Simulation summary

[PET-OMAD-S (machine-learned potential)] orthorhombic TiZrAs2TeSe (Imm2): volume of the unit cell (12 atoms) = 239.8 Å³
[DFT (LDA)] monoclinic Al5Ni (C2/m): unit cell volume (12 atoms) = 170.5 Å³, volume per atom = 14.21 Å³
[r2SCAN+rVV10] rhombohedral TiHfPt2Ba4O12 (R-3m): unit cell volume (hexagonal axes) = 791.4 Å³, number of formula units Z = 3
[GFN1-xTB (tight binding)] orthorhombic AlGa3As3N (Pmm2): conventional cell volume = 160.2 Å³, number of formula units Z = 1
[PBEsol+D3(BJ)] orthorhombic CaSr3O4 (Cmmm): conventional cell volume = 249.1 Å³, number of formula units Z = 2
[DFT (PBEsol)] monoclinic Au2BaP2 (P2_1/m): unit cell volume = 204.9 Å³, number of atoms in the cell = 10
[DFT (r2SCAN)] tetragonal Ga3Ta5 (I4/mcm): cell volume (32 atoms) = 531.6 Å³
[DFT (PBEsol)] rhombohedral Al4Rh2Mn (R-3m): cell volume V (hexagonal axes, 21 atoms) = 304.7 Å³
[DFT (PBEsol)] Hf2VRu (P4/mmm) (remark: not the ground state): volume of the conventional unit cell = 67.32 Å³, number of atoms in the cell = 4
[r2SCAN+D4] tetragonal Zr2Te (P4/nmm): unit cell volume = 149.2 Å³, number of atoms in the cell = 6
[DFT (r2SCAN)] rhombohedral AuBa2O2F (R-3m): unit cell volume (hexagonal axes, 18 atoms) = 401.1 Å³, volume per atom = 22.28 Å³
[PET-OMat-S (machine-learned potential)] tetragonal Ni3PdGe2 (P4mm): unit cell volume = 79.16 Å³, number of atoms in the cell = 6, volume per atom = 13.19 Å³
[PBE+U] orthorhombic CrBa2O4 (Pnma): cell volume V (28 atoms) = 491.1 Å³, volume per atom = 17.54 Å³
[DFT (r2SCAN)] LaCe3Ac4N8 (R-3m): unit-cell volume (hexagonal axes, 48 atoms) = 901.9 Å³, volume per atom = 18.79 Å³
[hybrid DFT (HSE06)] tetragonal NbFr2SeBr5 (I4mm): unit cell volume (18 atoms) = 694.9 Å³, volume per atom = 38.60 Å³
[DFT (LDA)] monoclinic GeSi11 (C2): cell volume (Z = 2) = 475.0 Å³, volume per atom = 19.79 Å³